{"formula": "PtAuCu6", "sg": "Fm-3m", "xc": "LDA", "volume of the conventional unit cell (Z = 4) [Å³]": 388.6, "volume per atom [Å³]": 12.14}
{"formula": "Ir2Pt2GeSi", "sg": "P3m1, No. 156", "xc": "GGA-PBE", "volume of the conventional unit cell (6 atoms) [Å³]": 93.91}
{"formula": "DyNbO4", "sg": "I41/amd, No. 141", "xc": "r²SCAN", "volume of the conventional unit cell (Z = 4) [Å³]": 348.5}
{"formula": "TiZnIn2", "sg": "P4/mmm, No. 123", "xc": "PET-OMat-S (machine-learned potential)", "volume of the conventional unit cell [Å³]": 76.45, "number of atoms in the cell": 4}
{"formula": "Ru2AgGe", "sg": "P-1, No. 2", "xc": "r²SCAN", "volume of the conventional unit cell [Å³]": 709.0, "number of formula units Z": 12}
{"formula": "PoTeCl2", "sg": "C2/m, No. 12", "xc": "LDA", "volume of the conventional unit cell (16 atoms) [Å³]": 440.3}
{"formula": "PbTiO3", "sg": "P21/m, No. 11", "xc": "rVV10", "volume of the conventional unit cell [Å³]": 142.6, "number of atoms in the cell": 10}
{"formula": "Ga7N2P3As2", "sg": "R3m, No. 160", "xc": "GFN1-xTB (tight binding)", "volume of the conventional unit cell (hexagonal axes, Z = 3) [Å³]": 850.1}